DFT results

CuKTe (space group P4/nmm), neutral vacancy on the copper sublattice, Cu-rich by r²SCAN+rVV10 => defect formation energy -0.4 eV
Co7Ti (space group Fm-3m), neutral vacancy on the titanium sublattice, Ti-rich case, periodic cell with 32 atoms by GAM (remark: doubtful: it includes the strain energy of another functional's geometry) => defect formation energy 2.5 eV